Calculated properties

orthorhombic CoPd17Ge3Si6 (Amm2); r²SCAN; unit-cell volume: 778.1 Å³; number of atoms in the cell: 54
orthorhombic SrIr2Cu3 (Cmmm); r²SCAN; unit-cell volume (Z = 2): 196.7 Å³
rhombohedral Ga2Al3As5 (R3m); optB88-vdW; unit-cell volume (hexagonal axes): 713.2 Å³; number of formula units Z: 3; volume per atom: 23.77 Å³
orthorhombic Ni3Au3Sn2 (Pmm2); PBEsol; unit-cell volume: 124.9 Å³; number of atoms in the cell: 8
Si5CGe4 (R3m); PET-OMAD-S (machine-learned potential); unit-cell volume (hexagonal axes): 567.4 Å³; number of atoms in the cell: 30
monoclinic KHS (Cc); MACE-MPA-0 (machine-learned potential); unit-cell volume: 360.4 Å³; number of atoms in the cell: 12; volume per atom: 30.03 Å³
tetragonal Ag2CuGeS4 (I-4); PET-OMat-S (machine-learned potential); unit-cell volume: 339.7 Å³; number of formula units Z: 2
CTe2 (Pbcn); r2SCAN+D3(BJ); unit-cell volume: 419.5 Å³; number of atoms in the cell: 12
hexagonal TiCrGe (P-62m); r²SCAN; unit-cell volume: 135.5 Å³; number of atoms in the cell: 9
EuGe2-type CaSi2 (P-3m1); PBE; unit-cell volume (Z = 1): 64.69 Å³; volume per atom: 21.56 Å³
hexagonal ZrCuGa (P63/mmc); MACE-MPA-0 (machine-learned potential); unit-cell volume: 99.39 Å³; number of atoms in the cell: 6
trigonal Tl2Si2O5 (P321); r2SCAN+rVV10; unit-cell volume (9 atoms): 158.4 Å³; volume per atom: 17.60 Å³
tetragonal HfCl4 (I-42m); HSE06+D3; unit-cell volume (Z = 2): 348.3 Å³
trigonal ZnGa2As2 (P3m1); r2SCAN+rVV10; unit-cell volume (80 atoms): 1700 Å³
tetragonal ordered Mg0.5Cd0.5Te (I-42d); LDA; unit-cell volume: 519.0 Å³; number of atoms in the cell: 16
rhombohedral GeSbTe3 (R-3); HSE06+D3; unit-cell volume (hexagonal axes): 981.1 Å³; number of formula units Z: 6